{"formula": "trigonal Li2ZrF6", "xc": "PBE", "unit-cell volume [Å³]": 103.5, "number of formula units Z": 1}
{"formula": "Au2HgSnS3Te", "sg": "Cm", "xc": "rev-vdW-DF2", "unit-cell volume [Å³]": 431.2, "number of formula units Z": 2}
{"formula": "Li3Cr2US6", "sg": "C2/m", "xc": "r²SCAN", "unit-cell volume [Å³]": 423.8, "number of formula units Z": 2, "volume per atom [Å³]": 17.66}
{"formula": "Lu2Ge2O7", "sg": "C2/m", "xc": "PBEsol", "unit-cell volume (22 atoms) [Å³]": 298.4, "volume per atom [Å³]": 13.57}
{"formula": "NaLiCO3", "sg": "C2/m", "xc": "r²SCAN", "unit-cell volume [Å³]": 251.7, "number of atoms in the cell": 24}
{"formula": "ZnCdAl2Ga2O8", "sg": "C2/m", "xc": "r2SCAN+D3(BJ)", "unit-cell volume [Å³]": 289.4, "number of formula units Z": 2}
{"formula": "Ba3In2O5Te", "sg": "P4/mmm", "xc": "r²SCAN", "unit-cell volume (11 atoms) [Å³]": 218.0}
{"formula": "W6CoRh5", "sg": "P1", "xc": "r²SCAN", "unit-cell volume [Å³]": 172.3, "number of formula units Z": 1, "volume per atom [Å³]": 14.35}
{"formula": "Ru3Te5", "sg": "Cm", "xc": "r2SCAN+rVV10", "unit-cell volume (Z = 20) [Å³]": 3565, "volume per atom [Å³]": 22.28}
{"formula": "MgCd4O5", "sg": "I4/m", "xc": "HSE06", "unit-cell volume [Å³]": 247.2, "number of formula units Z": 2}
{"formula": "MoW2S8", "sg": "P-3m1", "xc": "rev-vdW-DF2", "unit-cell volume (Z = 1) [Å³]": 241.1}
{"formula": "BaHgAsH", "sg": "P3m1", "xc": "HSE06", "unit-cell volume (Z = 1) [Å³]": 92.80}
{"formula": "AlSb2PTe5", "sg": "P3m1", "xc": "rev-vdW-DF2", "unit-cell volume [Å³]": 259.3, "number of atoms in the cell": 9}
{"formula": "V4MoAl", "sg": "P4/mmm", "xc": "PET-MAD-S 1.6 (machine-learned potential)", "unit-cell volume [Å³]": 84.50, "number of formula units Z": 1}
{"formula": "ordered CdSn0.5Ge0.5P1.5As0.5", "sg": "P1", "xc": "PBEsol", "unit-cell volume [Å³]": 194.3, "number of atoms in the cell": 8}
{"formula": "SnB2ZrS3O3", "sg": "P1", "xc": "PBE0-1/3", "unit-cell volume [Å³]": 180.8, "number of formula units Z": 1}
{"formula": "NbTi", "sg": "Cmmm", "xc": "PBEsol", "unit-cell volume (4 atoms) [Å³]": 67.54, "volume per atom [Å³]": 16.89}
{"formula": "ordered Cd0.75Zn0.25Te", "sg": "P-43m", "xc": "PBE", "unit-cell volume [Å³]": 276.0, "number of atoms in the cell": 8, "volume per atom [Å³]": 34.50}
{"formula": "Ca2Zn2SiN4", "sg": "C2/m", "xc": "r²SCAN", "unit-cell volume [Å³]": 451.8, "number of formula units Z": 4, "volume per atom [Å³]": 12.55}
{"formula": "Zr5VC6", "sg": "P-3m1", "xc": "r²SCAN", "unit-cell volume (Z = 1) [Å³]": 148.2, "volume per atom [Å³]": 12.35}
{"formula": "Ti3Pd3Pt2", "sg": "Pmmm", "xc": "r²SCAN", "unit-cell volume [Å³]": 121.3, "number of formula units Z": 1}
{"formula": "ordered BaMg0.5Zn1.5Au2", "sg": "P-4m2", "xc": "r²SCAN", "unit-cell volume (10 atoms) [Å³]": 232.8}
{"formula": "L21 Fe2TiGe", "xc": "r²SCAN", "unit-cell volume (16 atoms) [Å³]": 188.6}
{"formula": "delafossite AgScO2", "sg": "R-3m", "xc": "PBEsol", "unit-cell volume (hexagonal axes) [Å³]": 162.3, "number of formula units Z": 3, "volume per atom [Å³]": 13.53}
{"formula": "Eu3In2O5F2", "sg": "I4/mmm", "xc": "PBEsol", "unit-cell volume [Å³]": 368.4, "number of atoms in the cell": 24}
{"formula": "AgScS2", "sg": "P3m1", "xc": "HSE06", "unit-cell volume (Z = 1) [Å³]": 84.05}
{"formula": "LiMnPO4", "sg": "P21/c", "xc": "r2SCAN+U", "unit-cell volume (28 atoms) [Å³]": 351.4}
{"formula": "ScBiO3", "sg": "R3c", "xc": "MACE-MPA-0 (machine-learned potential)", "unit-cell volume (hexagonal axes) [Å³]": 427.4, "number of formula units Z": 6}
{"formula": "Na3AuO", "sg": "Pm-3m", "xc": "PBEsol", "unit-cell volume (Z = 1) [Å³]": 94.08}
{"formula": "CoCuAl2", "sg": "P4/mmm", "xc": "LDA", "unit-cell volume [Å³]": 46.73, "number of formula units Z": 1}
{"formula": "rock-salt CsF", "sg": "Fm-3m", "xc": "PBE", "unit-cell volume [Å³]": 227.9, "number of atoms in the cell": 8, "volume per atom [Å³]": 28.49}
{"formula": "LiPt7", "sg": "Fm-3m", "xc": "MACE-MPA-0 (machine-learned potential)", "unit-cell volume [Å³]": 483.3, "number of formula units Z": 4, "volume per atom [Å³]": 15.10}